Simulation summary

Compound & Symmetry & Method & ΔE$_f$ [eV/atom] \\
\hline
monoclinic Cs$_2$RbTlBr$_6$ & P2$_1$/c, No. 14 & r²SCAN+rVV10 & -1.48 \\